DFT (r2SCAN) gives C on O's site next to Ca on Ga's site in beta-Ga2O3 in C2/m (remark: the host may rearrange around C_O–Ca_Ga(+3); C_O–Ca_Ga(+3) may not be converged) a binding energy of the complex ((C(O)–Ca(Ga))³⁺ formed from C(O)⁴⁺ + Ca(Ga)⁻, positive means attraction) of 1.40 eV.
hybrid DFT (HSE06) predicts that a pair made of Ca on the Hf site and an interstitial Cu atom in m-hafnium(IV) oxide has a binding energy of the complex (Fermi energy at mid-gap, positive means attraction) of 0.96 eV and a binding energy of the complex (Fermi energy at the conduction band edge, positive means attraction) of 0.11 eV.